DFT results

* CaSiP2 [P41212]: r2SCAN energy offset between the first and second valence bands 0.00 eV
* K2VPN4 [I-4]: r2SCAN energy offset between the first and second valence bands 0.00 eV
* Zn2SiTe4 [I-42m]: r²SCAN+rVV10 energy offset between the first and second valence bands 0.00 eV
* ZrTiCo2Sb2 [Pm]: r2SCAN energy offset between the first and second valence bands 0.00 eV
* CaHgP2O7 [P-1]: r2SCAN energy offset between the first and second valence bands 0.01 eV
* K2AsH [Cmcm]: r²SCAN+rVV10 energy offset between the first and second valence bands 0.00 eV
* Rb6O2Se [P31m]: r²SCAN+rVV10 energy offset between the first and second valence bands 0.00 eV
* Cs2CaI3Br [Immm]: r²SCAN+rVV10 energy offset between the first and second valence bands 0.00 eV
* BaLa2BeO5 [P21/c]: r2SCAN energy offset between the first and second valence bands 0.05 eV
* KPbInBr6 [P-31c]: r²SCAN+rVV10 energy offset between the first and second valence bands 0.00 eV
* KNaTlSb [F-43m]: r²SCAN+rVV10 energy offset between the first and second valence bands 2.31 eV
* Sn2(OH)2Cl6·5H2O [C2/c]: r²SCAN+rVV10 energy offset between the first and second valence bands 0.00 eV